PBEsol on HSE06 bands run on 1T-HfS2 (P-3m1), electrons in the conduction band (remark: The power factor isn't converged with the carriers' mesh of wavevectors) finished: density of states mass of all valleys at 300 K = 2.1 m_e, effective density of states at 300 K = 7.9 ×10¹⁹ per cm³, modelled Seebeck coefficient at 1e18 per cm3 at 300 K = -550 μV/K, modelled highest power factor at 300 K = 11 μW/(cm K²), electronic permittivity = 7.50, static permittivity = 31.1